DFT results

formula & space group & case & functional & remark & result \\
\hline
CaCo$_{2}$F$_{6}$ & P-31m, #162 & (10-10) facet, terminated by CoF$_{2}$ over CaF$_{2}$, from the bulk band edges & r2SCAN+U & - & surface electron affinity 2.26 eV \\
Ba4GaSbO8 & Cmmm & neutral O vacancy, site 8o at 0.26 0 0.26, O-rich & r2SCAN & - & energy of formation 3.90 eV \\
amorphous Si$_{0.6}$La$_{0.21}$B$_{0.19}$O$_{1.8}$ & - & - & r2SCAN+rVV10 & a learned potential made the glass & harmonic c$_{V}$ at 500 K 0.723 J/g·K; harmonic c$_{V}$ at 600 K 0.767 J/g·K \\
YTaN$_{2}$ & Pnma, #62 & Ti-on-Y substitution, 1 out of 8 & PET-OMAD-S (machine-learned potential) & - & ΔE$_{sub}$ 1.37 eV \\
WNiIr & Imm2, #44 & - & r2SCAN & - & ε$_{2}$^inter(3 eV) 25; ε$_{2}$^inter(5 eV) 12 \\
Pb$_{15}$Tm$_{8}$MgSb$_{8}$O$_{48}$ & P1, #1 & - & r2SCANh & - & volumetric mass density 9.29 g cm⁻³ \\
Mg$_{2}$PdO$_{4}$ & Cmmm, #65 & - & WC & - & formation enthalpy -1.90 eV/atom \\
MgZn3O4 & Pmn21 & - & r2SCAN & - & distance between the nearest magnesium and oxygen atoms 1.96 Å; distance between the nearest zinc and oxygen atoms 1.97 Å \\
HfTiZnIn & P4mm & +1.2% biaxial strain in the (001) plane & rev-vdW-DF2 & - & electronic density of states near the Fermi level (within about 0.2 eV) 1.042 states/eV per atom; avg. Fermi velocity v$_{F}$ 2.357 10⁵ m/s; elastic strain energy 2.931 meV/atom; average in-plane stress (tensile positive) 1.272 GPa \\
Pnma SrH2(001) on P4mm PbTiO3(100) & - & - & r2SCAN+rVV10 with HSE06 band edges & - & valence band lineup (SrH$_{2}$ measured from PbTiO$_{3}$) 1.06 eV; conduction band lineup (SrH$_{2}$ measured from PbTiO$_{3}$) 2.41 eV \\
YCu$_{4}$Al & Cmmm, #65 & - & r2SCAN & - & shear modulus G 55.4 GPa; Young's modulus E 144 GPa; Poisson ratio 0.30; volumetric mass density 6.80 g cm⁻³; K 118 GPa; universal elastic anisotropy index 0.06 \\
RbNaFe2Br8 & C2/m & - & r2SCAN+U+rVV10 shifted to the HSE06 gap & - & direct absorption onset at α = 1 μm⁻¹ 3.05 eV; computed onset–gap separation (E$_{onset}$ − E$_{gap}$) 0.07 eV; direct absorption onset at α = 10 μm⁻¹ 3.26 eV; direct optical absorption coefficient α at λ = 589 nm 0.00 per μm; ideal solar cell efficiency for a 0.5 μm thick absorber with direct absorption only 3.9 % \\
La$_{2}$TeS & R3m, #160 & - & PBEsol & - & C33 119.7 GPa; C44 56.08 GPa; Poisson's ratio (Hill) 0.282; v$_{L}$ (polycrystal) 4.342 km s⁻¹; transverse sound velocity v$_{t}$ of the polycrystalline aggregate 2.394 km s⁻¹; θ$_{D}$ from the mean sound velocity 260.1 K \\
Au$_{3}$Zn$_{2}$ & C2/m, #12 & - & SG4 & - & mean atomic volume 15.6 Å³/atom \\
LaUO$_{2}$Cl$_{2}$ & P4mm, #99 & - & r2SCAN+U & - & electron effective mass for density of states calculations 1.4 m_e; N$_{C}$ (300 K) 4.2e+19 cm⁻³; CB1–CB2 separation within the CBM spin channel 0.68 eV; hole effective mass m$_{h}$* 13 m_e; density-of-states mass m$_{d}$* for holes 12 m_e; effective density of states at the valence band edge at 300 K 1.1e+21 cm⁻³ \\
Ca$_{5}$PtSi$_{2}$ & I4/mcm, #140 & (101) facet & PBEsol & - & surface energy 0.79 J m⁻² \\